| Formula | Symmetry | Method | Result |
|---|---|---|---|
| rocksalt gallium(II) telluride | - | r2SCAN+SOC | cell volume (Z = 4) 202.3 Å³ |
| Al2SSe2 | #8 | r²SCAN | unit cell volume (10 atoms) 240.6 Å³ |
| NiH | Fm-3m | r2SCAN+rVV10 | unit cell volume 49.36 Å³; number of atoms in the cell 8; volume per atom 6.170 Å³ |
| vulcanite copper(II) telluride | #59 | vdW-DF3-opt2 | conventional cell volume (Z = 2) 90.04 Å³ |
| Sr2CdGe2OS6 | P-421m | r2SCAN+D4 | volume of the unit cell 575.3 Å³; number of formula units Z 2 |
| Sr2HfTiO6 | #87 | HSE | unit cell volume 253.8 Å³; number of formula units Z 2 |
| CaYPdAg | F-43m | LDA | unit cell volume 336.5 Å³; number of formula units Z 4 |
| ordered Sn0.5Si0.5O2 | #47 | rigid-ion Morse (force field) | conventional cell volume 122.0 Å³; number of atoms in the cell 12 |
| Li2YPt3 | #191 | r²SCAN | cell volume 96.48 Å³; number of atoms in the cell 6 |
| Ca2Pd2Si | #71 | r²SCAN | unit cell volume 207.4 Å³; number of atoms in the cell 10 |
| TiP2O7 (titanium(IV) pyrophosphate) | #32 | r2SCAN+rVV10 | cell volume 1058 Å³; number of formula units Z 8 |
| Mn4Fe5 | #139 | r²SCAN | unit cell volume 229.0 Å³; number of atoms in the cell 18 |
| TaMn4Ru | F-43m | r²SCAN | unit cell volume 291.4 Å³; number of atoms in the cell 24 |
| EuTaO2N | #123 | r²SCAN | volume of the conventional unit cell 65.30 Å³; number of atoms in the cell 5 |
| TiNbC2 | #25 | LDA | volume of the unit cell 43.38 Å³; number of formula units Z 1 |
| NaAlSiSe4 | #82 | HSE | unit cell volume 371.6 Å³; number of formula units Z 2; volume per atom 26.55 Å³ |